First-principles data

Calculations on the rubidium lead bromide Rb2PbBr4 (space group Pbam) with r2SCAN+rVV10 yield an energy above hull of 11 meV/atom, a cohesive energy of 3.13 eV/atom, a density of 4.36 g/cm³ and a formation energy with spin-orbit coupling of -1.558 eV/atom.
With r2SCAN shifted to the HSE06 gap+SOC, we obtain for BiTaO4 (space group I41/a) an onset of direct absorption at 1 per μm of 4.20 eV, a theoretical onset above band gap of 0.18 eV, an onset of direct absorption at 10 per μm of 4.29 eV, a direct absorption at 589 nm of 0.00 per μm and an efficiency of an ideal solar cell 0.5 μm thick by direct absorption of 0.0 %.
Calculations on CaCu3Fe2Sb2O12 (space group Pn-3) (T = 600 K) with r2SCAN+U yield a frequency below which heat is carried in 100 nm grains (50%) of 84 cm-1 and a frequency below which heat is carried in 100 nm grains (90%) of 205 cm-1.
With r2SCAN shifted to the HSE06 gap+SOC, we obtain for the cesium thallium zinc bromide CsTlZnBr4 (space group P21/m) a refractive index at 589 nm (along b) of 1.94, a refractive index at 589 nm (at 44° from a) of 1.98 and a refractive index at 589 nm (at 21° from c) of 2.00.
With r2SCAN+rVV10, we obtain for the strontium zinc antimonide Sr2ZnSb2 (space group Ibam) a hole mass (along b) of 0.36 m_e, a hole mass (along a) of 0.52 m_e and a hole mass (along c) of 0.60 m_e.
Calculations on the cesium neptunium oxide Cs2NpO4 (space group I4/mmm) with r2SCAN shifted to the HSE06 gap yield an onset of direct absorption at 1 per μm of 4.04 eV, a theoretical onset above band gap of 0.72 eV, an onset of direct absorption at 10 per μm of 4.11 eV, a direct absorption at 589 nm of 0.00 per μm and an efficiency of an ideal solar cell 0.5 μm thick by direct absorption of 0.0 %.
With r2SCAN meta-GGA, we obtain for the yttrium nickel phosphide YNi2P2 (space group P4/nmm) a mean interband ε2 from 800 to 2500 nm of 32.
Calculations on the bismuth copper telluride BiCu2Te2 (space group P63/mmc) with r2SCAN+rVV10 yield a quadrupole coupling size (Cu) of 10.0 MHz, a highest NQR line (Cu) of 5.01 MHz, a field gradient Vzz (Te) of 7.63 ×10²¹ V/m² and a field gradient's asymmetry (Te) of 0.00.
With r2SCAN meta-GGA, we obtain for a (20-1) slab of Ca-Ag-Al compound Ca3Ag3Al (space group C2/m) (Ca termination above Ca and Ag) a surface energy of 0.59 J/m2.
With r2SCAN meta-GGA, we obtain for the Pt-Au-Zn compound PtAuZn6 (space group C2/m) a colour CIELAB (L*) of 87, a colour CIELAB (a*) of 1, a colour CIELAB (b*) of 9 and a colour CIELAB (C*) of 9.
Calculations on the nickel rhodium oxide NiRhO2 (space group Pmmm) with r2SCAN+U yield a unscreened plasma energy of free electrons of 4.10 eV, a least unscreened plasma energy over polarisations of 1.84 eV, a lowest plasmon of 4.79 eV, a width of clear window above plasmon of 0.00 eV, a sunlight absorbed by an opaque piece of 56 % and a daylight through a 10 nm film of 45 %.
With r2SCAN meta-GGA, we obtain for the Sc-Ni-Sn compound ScNi4Sn (space group F-43m) a phonon energy below which half of the resistivity at 77 K lies of 10 meV.
Calculations on ScHf2CuAu2Zn3 (space group Amm2) with r2SCAN meta-GGA yield a field gradient Vzz (Sc) of 2.03 ×10²¹ V/m², a field gradient's asymmetry (Sc) of 0.69, a quadrupole coupling size (Sc) of 10.8 MHz and a highest NQR line (Sc) of 2.19 MHz.
With r2SCAN meta-GGA, we obtain for a (001)-oriented CuNbO3F surface (space group P-1) (O termination above F, from the bulk band edges) a surface electron affinity of 6.54 eV.
With r2SCAN meta-GGA, we obtain for amorphous Ge0.5Se0.27Te0.23 (remark: a learned potential made the glass) a static dielectric constant of 27.716.
With r2SCAN+rVV10, we obtain for CuNi(CN)4 (space group Cmcm) a mean Bader basin volume (Cu) of 10.6 Å³, a mean Bader basin volume (Ni) of 10.9 Å³, a mean Bader basin volume (C) of 10.8 Å³ and a mean Bader basin volume (N) of 19.1 Å³.
Calculations on the thallium manganese indium oxide Tl2MnInO6 (space group P1) with r2SCAN meta-GGA yield a nearest neighbours (Mn–O) of 1.91 Å, a nearest neighbours (In–O) of 2.11 Å and a nearest neighbours (Tl–O) of 2.15 Å.
Calculations on a (001) slab of AgMoO2(PO4) (space group P21/c) (Ag (out of AgO2) termination above a half-occupied layer of O, O, 2 O (out of AgO2) and AgMo2OP) with r2SCAN meta-GGA yield a surface energy of 0.44 J/m2.
Calculations on a (130)-oriented Zr3GeSi surface (space group Cmmm) with r2SCAN meta-GGA yield a surface energy of 2.17 J/m2.
With r2SCAN meta-GGA, we obtain for CoZnGe (space group P4/nmm) an absorption of a small sphere in water (400 to 700 nm) of 13 μm²/μm³ and an absorption of a small sphere in water (700 to 1350 nm) of 6.8 μm²/μm³.
Calculations on Li2ClBr (space group R-3m) with DFT (PBEsol) yield a static dielectric constant of 12.3.
Calculations on LaNiSn (space group P-62m) with r2SCAN meta-GGA yield a unscreened plasma energy of free electrons of 1.99 eV, a least unscreened plasma energy over polarisations of 1.53 eV, a lowest plasmon of 13.48 eV, a sunlight absorbed by an opaque piece of 45 %, a daylight through a 10 nm film of 21 % and a width of hyperbolic range of 0.00 eV.
Calculations on electrons in CuIn2PSe2 (space group I-4m2) with HSE06+SOC yield a Seebeck coefficient at 600 K (doping 1e+18 per cm³) of -276 μV/K and a Seebeck coefficient at 600 K (doping 1e+19 per cm³) of -115 μV/K.
Calculations on the Ti-Ta-Nb compound Ti2TaNb (space group F-43m) with r2SCAN meta-GGA yield a unscreened plasma energy of free electrons of 5.76 eV, a lowest plasmon of 9.84 eV, a plasmonic quality −ε1/ε2 at 633 nm of 0.11, a sunlight absorbed by an opaque piece of 37 %, a daylight through a 10 nm film of 30 % and a mean interband ε2 from 800 to 2500 nm of 39.